With r2SCAN, we obtain for SrYPt4 in F-43m (remark: metallic, and in good metals electrons carry most of the heat) a ratio of bulk modulus to shear modulus of 2.62, a longitudinal sound velocity v_L of 4.11 km s⁻¹, a speed of sound (transverse waves) of 2.07 km s⁻¹, a mean sound velocity v_m of 2.32 km s⁻¹, a T_Debye of 258 K and a glass limit of κ_lat of 0.64 W m-1 K-1.